DFT results

r²SCAN, quasi-harmonic to first order run on LuAlO3 perovskite finished: direction-averaged linear expansion coefficient αL(300 K) computed with the r2SCAN functional = 7.1 ×10⁻⁶ K⁻¹, r2SCAN average linear TEC in the range 300–1000 K = 8.7 ×10⁻⁶ K⁻¹, Grüneisen γ (300 K, r²SCAN) = 1.52, αV BT (300 K, r²SCAN) = 4.56 MPa/K
r2SCAN meta-GGA run on LaGaGe (I41md) finished: D_calc = 6.64 g/cc, ΔE vs. competing phases = 10 meV/atom, atomisation energy per atom = 4.40 eV atom⁻¹, density of states at the Fermi level = 0.30 per eV per atom